Computed values

Within the study of adsorption in HSE06 (starting from r²SCAN's structures), the (0001) surface plane of cobalt aluminum silicide (Co2AlSi2) (P-3m1, No. 164) is found to have a HSE06 adsorption energy of H of -0.389 eV, a CO adsorption energy (HSE06) of -1.09 eV and a HSE06 adsorption energy of H relative to that of CO of 0.71 eV.